Simulation summary

Compound & Functional & Remark & Hole barrier [eV] \\
\hline
a-ZrO₂ covered by crystalline NiW, with 7 O/nm² at the interface & r²SCAN with HSE06 band edges & a learned potential made the glass; doubtful & 3.313 \\
a-Al₂O₃ covered by crystalline HfScN₂, with 2 O/nm² at the interface & r²SCAN with HSE06 band edges & a learned potential made the glass; doubtful & 4.296 \\
a-Al₂O₃ covered by crystalline NbWC₂, with 7 O/nm² at the interface & r²SCAN with HSE06 band edges & a learned potential made the glass; doubtful & 3.463 \\
a-Mg₀.₆Ti₀.₄O₁.₄/4H-SiC stack & r²SCAN with hybrid band edges & a learned potential made the glass & 2.552 \\
TiN(100)/BiOBr monolayer & r²SCAN+rVV10 with HSE06 band edges & this method failed a lab check: a barrier's change between two contacts, against spectra & 3.84 \\
a-Al₂O₃ covered by crystalline IrV, with 7 O/nm² at the interface & r²SCAN with HSE06 band edges & a learned potential made the glass; doubtful & 3.031 \\
amorphous Al0.6Be0.4O1.11N0.12 on 4H-SiC & r²SCAN with hybrid band edges & a learned potential made the glass & 2.364 \\
a-HfO₂ covered by largely disordered Be₃Ir, with 7 O/nm² at the interface & r²SCAN with HSE06 band edges & a learned potential made the glass; doubtful & 4.243 \\
Pt3Nb on amorphous HfO2 & r²SCAN with HSE06 band edges & a learned potential made the glass; doubtful & 3.306 \\
a-Al₀.₆Hf₀.₄O₁.₂₄N₀.₃₁/GaN stack & r²SCAN with hybrid band edges & a learned potential made the glass & 0.232 \\
a-Al₂O₃ covered by La₃Ir & r²SCAN with HSE06 band edges & a learned potential made the glass; doubtful & 4.98 \\
a-Al₂O₃ covered by crystalline MoNbN₂ & r²SCAN with HSE06 band edges & a learned potential made the glass; doubtful & 4.822 \\
a-Al₂O₃ covered by HfMo & r²SCAN with HSE06 band edges & a learned potential made the glass; doubtful & 4.60 \\
amorphous Ta0.9Sc0.1O2.4 on GaN & r²SCAN with hybrid band edges & a learned potential made the glass & 1.161 \\